First-principles data

* ZnMn₂(PO₄)₂·H₂O (space group P2₁/c): r2SCAN+U volume of the unit cell 693.1 Å³, number of atoms in the cell 64
* SrMgS₂O₈ (space group R-3): DFT-r2SCAN volume of the unit cell (hexagonal axes) 422.9 Å³, number of atoms in the cell 36
* CoPt₇ intermetallic (space group I4/mmm): DFT-r2SCAN volume of the unit cell (16 atoms) 238.5 Å³
* orthorhombic YCoO₃: PBE+U volume of the unit cell (20 atoms) 209.4 Å³
* TaCuGeSi (space group P4/nmm): r2SCAN+SOC volume of the unit cell (8 atoms) 115.7 Å³
* Ti₂Ni₄GaAl intermetallic (space group P-3m1): DFT-r2SCAN volume of the unit cell 104.2 Å³, number of formula units Z 1
* Mn₅Ga intermetallic (space group Cmmm): DFT-PBEsol volume of the unit cell (12 atoms) 133.3 Å³
* LiPa3O8 (space group Pm-3m): DFT-HSE06 volume of the unit cell 148.4 Å³, number of atoms in the cell 12
* palladium indium silicide Pd₄InSi (space group Pmc2₁): DFT-r2SCAN volume of the unit cell 186.7 Å³, number of atoms in the cell 12
* K2Ti(BO3)2 (space group R-3m): DFT-HSE06 volume of the unit cell (hexagonal axes, 33 atoms) 395.0 Å³
* CoAuC₂Se₂ (space group Pc): DFT-PBE volume of the unit cell (Z = 2) 165.2 Å³
* B2 ScRu: PBE+rVV10L volume of the unit cell 32.78 Å³, number of formula units Z 1
* Sn₂Pb₃Se₂Te₃ (space group Imm2): DFT-PBEsol volume of the unit cell 610.9 Å³, number of atoms in the cell 20, volume per atom 30.54 Å³
* rubidium sodium silver bromide Rb₂NaAgBr₆ (space group I4/m): r2SCAN+rVV10 volume of the unit cell (Z = 2) 637.4 Å³
* Al₄GaP₃Se₃ (space group Pmm2): DFT-r2SCAN volume of the unit cell 247.2 Å³, number of formula units Z 1, volume per atom 22.47 Å³
* LaCoNi₄ intermetallic (space group P6/mmm): DFT-r2SCAN volume of the unit cell (Z = 2) 168.5 Å³